Calculated properties

We ran r²SCAN+rVV10 on cubic CoAl (110) on top of tetragonal Nb3Si2 (110) and found that its work of separation is 4.04 J/m², its shortest distance across is 2.29 Å and its contact potential is 0.382 eV.

We ran r²SCAN+rVV10 on zircon-type ZrSiO4 (100) on top of hexagonal MoSe2 (0001) and found that its work of separation is 0.38 J/m², its shortest distance across is 3.02 Å and its interface dipole is 0.20 eV.

When P-4m2 InGaSb2(112) [zincblende (110)] on P4/nmm LaCuOSe(100) is calculated with r²SCAN+rVV10, the work of separation is 0.562 J/m², the shortest distance across is 2.77 Å and the interface dipole is 0.755 eV.

When Fm-3m AgBr(100) on I4/mmm Ba3In2O6(001) is calculated with r²SCAN+rVV10, the work of separation is 0.913 J/m², the shortest distance across is 2.36 Å and the interface dipole is 2.44 eV.

We ran r²SCAN+rVV10 on hexagonal NiSb (10-10) on top of rhombohedral AlF3 (01-12) (remark: this method failed a lab check: work of separation) and found that its work of separation is 0.35 J/m².

We ran r²SCAN+rVV10 on I4/mmm TiAl3(112) on Fd-3m LaNi2(100) and found that its work of separation is 3.04 J/m², its shortest distance across is 2.31 Å and its contact potential is 0.805 eV.

We ran r²SCAN+rVV10 on monoclinic VS4 (010) on top of hexagonal BN (0001) and found that its work of separation is 0.24 J/m², its shortest distance across is 2.94 Å and its interface dipole is 0.19 eV.

When ferroelectric orthorhombic HfO2 (100) on top of trigonal SrZn2As2 (0001) is calculated with r²SCAN+rVV10, the work of separation is 0.94 J/m², the shortest distance across is 1.99 Å and the interface dipole is -0.65 eV.

We ran r²SCAN+rVV10 on rhombohedral Ni3Se2 (10-11) on top of tetragonal Ba4As2O (001) (remark: this method failed a lab check: work of separation) and found that its work of separation is 0.88 J/m².

We ran r²SCAN+rVV10 on P-6m2 MoP(0001) on Fm-3m SnF3(111), fit 3 (remark: this method failed a lab check: work of separation) and found that its work of separation is 1.74 J/m².

When Fm-3m ScS(100) on Fm-3m PtSn2(110) is calculated with r²SCAN+rVV10, the work of separation is 1.18 J/m², the shortest distance across is 2.63 Å and the contact potential is -1.62 eV.

When bcc Cr (110) on top of tetragonal AlInP2 (100) [zincblende (110)] is calculated with r²SCAN+rVV10 (remark: this method failed a lab check: work of separation), the work of separation is 2.96 J/m².

When tetragonal XeIF7 (001) on top of cubic Si (100) is calculated with r²SCAN+rVV10, the work of separation is 3.50 J/m², the shortest distance across is 1.60 Å and the interface dipole is 2.63 eV.

When Pna21 BeSiN2(100) on C2/c SrGa4O7(100) is calculated with r²SCAN+rVV10, the work of separation is 3.00 J/m², the shortest distance across is 1.62 Å and the interface dipole is -1.69 eV.

When the Os (0001)/MgO (001) (rock salt structure) interface is calculated with r²SCAN+rVV10 (remark: this method failed a lab check: a work of adhesion's change between two substrates), the work of separation is 0.73 J/m², the work of adhesion (at most twice the metal's surface energy) is 0.73 J/m² and the contact angle is 143 degrees.

We ran r²SCAN+rVV10 on tetragonal WSi2 (101) on top of monoclinic V2O5 (001) (remark: this method failed a lab check: work of separation) and found that its work of separation is 1.83 J/m².

We ran r²SCAN+rVV10 on Cmcm Sr3Sn2O7(100) on I41/amd BaCu2O2(001) and found that its work of separation is 1.78 J/m², its shortest distance across is 1.87 Å and its interface dipole is -0.85 eV.

We ran r²SCAN+rVV10 on cubic LaPb3 (100) on top of orthorhombic NiSi (001) and found that its work of separation is 2.15 J/m², its shortest distance across is 2.64 Å and its contact potential is -1.24 eV.

We ran r²SCAN+rVV10 on Fm-3m CaS(100) on P-3m1 CaZn2As2(10-11) and found that its work of separation is 0.86 J/m², its shortest distance across is 2.46 Å and its interface dipole is -0.89 eV.

When the Cr (110)/VN (001) (rock salt structure) interface is calculated with r²SCAN+rVV10, the work of separation is 2.65 J/m², the work of adhesion (at most twice the metal's surface energy) is 2.65 J/m², the contact angle is 99 degrees and the spacing is 1.67 Å.

We ran r²SCAN+rVV10 on chalcopyrite MgGeP2 (001) on top of hexagonal K3P (10-11), fit 2 and found that its work of separation is 1.24 J/m², its shortest distance across is 2.16 Å and its interface dipole is 3.06 eV.

We ran r²SCAN+rVV10 on Pt(111) on MgO(110) (rock salt structure) (remark: this method failed a lab check: a work of adhesion's change between two substrates) and found that its work of separation is 2.15 J/m², its work of adhesion (at most twice the metal's surface energy) is 2.15 J/m² and its contact angle is 89 degrees. Experiment gives Pt on MgO a work of adhesion of 1.51 J/m² ((100) face, solid metal particles, ultrahigh vacuum, GISAXS particle shape).

When rhombohedral RbLaSe2 (10-11) on top of trigonal BaMg2Sb2 (0001) is calculated with r²SCAN+rVV10, the work of separation is 0.51 J/m², the shortest distance across is 2.58 Å and the interface dipole is -0.94 eV.

When fluorite-type PtIn2 (111) on top of tetragonal WSi2 (110) is calculated with r²SCAN+rVV10, the work of separation is 1.96 J/m², the shortest distance across is 2.59 Å and the contact potential is -0.05 eV.

When P63/mmc MoSe2(0001) on F-43m GaAs(110) is calculated with r²SCAN+rVV10, the work of separation is 0.264 J/m², the shortest distance across is 3.52 Å and the interface dipole is 0.0426 eV.

We ran r²SCAN+rVV10 on hexagonal LaSeF (10-10) on top of cubic CdF2 (110) and found that its work of separation is 0.75 J/m², its shortest distance across is 2.12 Å and its interface dipole is 0.97 eV.

We ran r²SCAN+rVV10 on cubic SrS (100) on top of B1 MgO (100) and found that its work of separation is 0.40 J/m², its shortest distance across is 2.92 Å and its interface dipole is -0.38 eV.

We ran r²SCAN+rVV10 on cubic Cs2PtCl6 (110) on top of orthorhombic Sb2Se3 (100) and found that its work of separation is 0.16 J/m², its shortest distance across is 3.14 Å and its interface dipole is 0.14 eV.

We ran r²SCAN+rVV10 on rhombohedral ZrCl2 (0001) on top of monoclinic Pb2O3 (10-2) and found that its work of separation is 0.24 J/m², its shortest distance across is 3.19 Å and its interface dipole is -0.19 eV.

When tetragonal Ta2Ni (110) on top of B32 LiGa (111) is calculated with r²SCAN+rVV10, the work of separation is 3.22 J/m², the shortest distance across is 2.63 Å and the contact potential is 0.81 eV.

We ran r²SCAN+rVV10 on tetragonal CoPt (001) on top of orthorhombic LaFeO3 (100) (remark: this method failed a lab check: work of separation) and found that its work of separation is 1.92 J/m².

When trigonal CaMg2Bi2 (0001) on top of cubic BaSnO3 (110) is calculated with r²SCAN+rVV10, the work of separation is 1.31 J/m² and the shortest distance across is 1.90 Å.